r2SCAN meta-GGA run on Mn5GeSi2 [Amm2] finished: shear elastic modulus = 81 GPa, Young's modulus of elasticity = 204 GPa
r2SCAN meta-GGA run on BaSrCu2Se2F2 [P4mm] finished: ∂E_g/∂p = 78.7 meV/GPa, computed ∂E_g/∂(ln V) = -4.94 eV, computed dE_g^dir/d ln V = -4.94 eV, bulk modulus under hydrostatic loading = 62.7 GPa
r2SCAN meta-GGA run on Ti4InC3 [P63/mmc] finished: cell volume per atom = 12.6 A^3/atom
r2SCAN meta-GGA run on La2InGaO6 [P21/c] finished: average QTAIM atomic volume of La = 17.8 Å^3, average QTAIM atomic volume of In = 11.0 Å^3, average QTAIM atomic volume of Ga = 6.9 Å^3, average QTAIM atomic volume of O = 12.7 Å^3
r2SCAN+rVV10 with HSE06 band edges run on Mo2Se3S [P3m1], interstitial H, in the growth that favours it most (remark: further charges may be stable) finished: defect formation energy at mid-gap = 1.80 eV
r2SCAN+rVV10 run on Ba2ZnSe3 [Pnma], at 300 K finished: wavenumber below which vibrational modes carry 50% of the heat current = 37 1/cm, wavenumber below which vibrational modes carry 90% of the heat current = 91 1/cm
r2SCAN+rVV10 run on lutetium oxybromide [P4/nmm], calculated at 300 K finished: cubic anharmonic force as a percentage of the harmonic force at classical thermal displacements = 14, 100 × τ_4ph⁻¹/τ_total⁻¹ for heat-carrying modes = 14, percentage contribution of tunneling to thermal conductivity = 2
GGA-PBEsol run on KNaPuCl6 [Cm], +3% equibiaxial strain in (001), other strain components zero finished: mean nearest-neighbor separation = 2.655 Å, minimum first-shell coordination distance d_min of K = 3.021 Å, longest K bond length in the first coordination shell = 3.195 Å